Calculated properties

Formula & Space group & Method & Result \\
\hline
tetragonal LaAuZnAl₂ & I4̄m2 & PET-MAD-S 1.6 (machine-learned potential) & volume of the conventional unit cell 202.6 Å³; number of formula units Z 2 \\
orthorhombic AcNi₂As₂ & Pnma & DFT-PBEsol & volume of the conventional unit cell (Z = 4) 363.2 Å³ \\
orthorhombic Sc₂B₂SbP₃ & Fmm2 & DFT-PBEsol & volume of the conventional unit cell (32 atoms) 580.6 Å³ \\
Li2MnS3 & C2/m & DFT-r2SCAN & volume of the conventional unit cell 380.4 Å³; number of formula units Z 4 \\